Bi2PdFeTi2 in I-42d was studied in DFT-r2SCAN, where its Ti local moment equals -0.79 μ_B, its Fe local moment equals 1.95 μ_B and its Pd local moment equals 0.04 μ_B.
Mo5V2Ti in I4/mmm was studied in DFT-r2SCAN, where its magnitude of e²qQ/h at the V site equals 0.152 MHz and its highest ν_NQR(V) equals 0.030 MHz.
Within DFT-r2SCAN, BiTi2 in I4/mmm is found to have a CIELAB lightness L* of 80, a color coordinate a* of 1, a color parameter b* of 1 and a C* (CIELAB color) of 2.
VZr2N in Immm was studied in LAK, where its density of states N(E) averaged over approximately EF ± 0.2 eV equals 0.927 states/eV per atom and its mean carrier speed at the Fermi energy equals 2.255 10⁵ m/s.